When RuGa3 intermetallic [P4_2/mnm] is calculated with r2SCAN meta-GGA, the c_V(298 K) is 0.301 kJ/(kg K).
When AgB3O5 [Pna21] is calculated with HSE06 hybrid DFT, the calculated VBM–CBM gap is 4.52 eV.
When AuInSn [Ima2] is calculated with PET-OMat-S (machine-learned potential), the ΔH_f is -0.14 eV/atom.
When Pt3Au2 intermetallic [P-3m1] is calculated with EAM (force field), the volume per atom is 16.7 A^3/atom.
When Sc3Pt2 [P-3m1] is calculated with rSCAN, the volume per atom is 20.3 A^3/atom.
We ran HSE06 with spin–orbit coupling on holes in potassium mercury antimonide (KHgSb) [P6_3/mmc] and found that its Seebeck coefficient S at T = 600 K and doping concentration 1e+18 cm⁻³ is -98 μV/K, its Seebeck coefficient S at T = 600 K and doping concentration 1e+19 cm⁻³ is 278 μV/K, its Seebeck coefficient S at T = 600 K and doping concentration 1e+20 cm⁻³ is 196 μV/K and its Seebeck coefficient S at T = 600 K and doping concentration 1e+21 cm⁻³ is 51 μV/K.
We ran r2SCAN meta-GGA on sodium aluminum oxide (NaAlO2) [P4_12_12] and found that its k²_max (thickness-shear mode) is 0.0 %, its largest effective transverse piezoelectric coefficient of a clamped film is 0.04 C m⁻² and its largest energy harvesting figure of merit e_31,f²/ε is 0.03 GPa.
We ran HSE06 hybrid DFT on interstitial H next to interstitial H in Si2N2O [Cmc21] (remark: the host may rearrange around H_i–H_i(-2)) and found that its (0/2-) defect level above the top of the valence band is 5.53 eV and its (0/2-) defect level below the bottom of the conduction band is 1.08 eV.
When BaTiP2 [C2/m] is calculated with DFT-LDA, the DOS near E_F (about ±0.4 eV) is 0.371 states/eV per atom.
When P21/c Pd7Se2(001) on P4/nmm LaCuOS(001) is calculated with r2SCAN+rVV10, the shortest interatomic distance across the interface is 2.41 Å and the dipole-induced potential shift at the interface is 0.938 eV.
We ran DFT (PBEsol) on Rb2TeO2F4 [I4/m] and found that its lowest Γ-point phonon frequency excluding acoustic modes (imaginary reported as negative) is 67.68 cm⁻¹, its average ε_∞ is 2.199, its polarization-averaged long-wavelength refractive index is 1.483 and its birefringence Δn (n_e − n_o) is 0.047.
We ran r2SCAN with spin–orbit coupling on Ni3Pt intermetallic [Imm2] and found that its magnetic anisotropy constant K is 3.44 MJ/m³, its MAE is 0.34 meV per magnetic atom, its anisotropy field is 13 T, its dimensionless magnetic hardness (κ) is 3.23, its theoretical maximum energy product is 82 kJ/m³ and its spin contribution to the magnetization is 0.64 T. Experiment gives Ni0.75Pt0.25 (alloy) a saturation moment per atom of 0.44 μB.